compound & symmetry & case & functional & remark & γ$_{surf}$ [J/m^2] \\
\hline
Zr$_{6}$ON$_{2}$(110) slab & Pnnm & - & r²SCAN & - & 2.01 \\
BeB9O13(OH)3 & P1 & (101) surface & r²SCAN & - & 0.48 \\
scandium titanium oxide ScTiO$_{3}$ & Cc & (31-1) surface & r²SCAN & - & 1.44 \\
WMn$_{4}$SiB$_{2}$(213) slab & I4/mcm & - & r²SCAN & - & 2.19 \\
WFe2 & P63/mmc & (11-23) surface & r²SCAN & - & 3.02 \\
MnPdPt2O6 & Cmmm & (110) surface & r2SCAN+U & may be polar & 1.48 \\
NiGeO$_{3}$(10-14) slab & R3c & - & r2SCAN+U & may be polar & 1.58 \\
Mg3Zn5Hf4O16 & P2 & (110) surface & r²SCAN & - & 1.27 \\